Simulation summary

Ag5SF5 in #12
functional: r²SCAN
bare Drude plasma energy: 2.15 eV
lowest bare plasma energy over all polarisations: 1.01 eV
lowest plasmon energy: 2.38 eV
transparency window width above the plasmon energy: 0.00 eV
plasmonic figure of merit −ε′/ε″ at 633 nm: 0.20
solar absorptivity of the opaque material: 69 %

AuAlS2 in #166
functional: r²SCAN
cell volume per atom: 19.4 Å³ per atom

In3Ga2Al3P8 in #6, neutral P vacancy (site 4 of 8), 32-atom supercell
functional: r²SCAN
remark: doubtful: the moment doesn't fit the electron count, so bands are partly filled on this k-mesh
M_tot per cell: 0.556 μB
highest spin moment of any atom: 0.057 μB

Cs3DyF6 in #12
functional: r²SCAN shifted to the HSE06 gap
long-wavelength refractive index: 1.48
high-frequency dielectric constant: 2.18
optical constant n at 589 nm: 1.48
birefringence Δn at long wavelengths: 0.001
optical anisotropy Δn (589 nm): 0.001
reciprocal dispersive power: 83

ordered Cs0.4Rb0.6Cl in #12
functional: HSE
calculated smallest direct gap: 5.93 eV
calculated band gap with SOC: 5.91 eV

Zr2BiAs in #166
functional: HSE
Debye characteristic temperature from elastic data: 291.3 K

FrBiS2 in #166
functional: r²SCAN shifted to the HSE06 gap+SOC
calculated absorption onset relative to the band gap: 0.49 eV
photon energy at which the direct absorption coefficient reaches 10 μm⁻¹: 2.26 eV
direct absorption coefficient at 589 nm: 5.0 per μm
limiting efficiency of a 0.5-micrometre-thick solar cell based on the direct absorption spectrum: 18.4 %

TaPd2 in #71, (001) plane strained biaxially by +3.6%, remaining dimensions unchanged
functional: HSE
frequency of the lowest Γ-point optical mode (negative values denote imaginary frequencies): 99.34 1/cm

C2H9N4Te4P in #9
functional: r²SCAN+D3(BJ)
remark: doubtful: two programs disagree under rVV10
direction-averaged hole mass mh (harmonic mean): 0.967 m₀

NiAuIn2 in #164
functional: r²SCAN
electronic density of states at the Fermi level N(EF): 0.40 per eV per atom

CaMo2O4 in #63
functional: r²SCAN+U shifted to the HSE06 gap
long-wavelength refractive index: 2.29
high-frequency dielectric constant: 5.24
optical constant n at 589 nm: 2.39
birefringence Δn at long wavelengths: 0.064
optical anisotropy Δn (589 nm): 0.081
reciprocal dispersive power: 16

MgGeP2 in I-42d, holes
functional: PBEsol on HSE06 bands+SOC
drift mobility μa along a at T = 300 K: 260 cm2/V·s
c-axis drift mobility (300 K): 450 cm2/V·s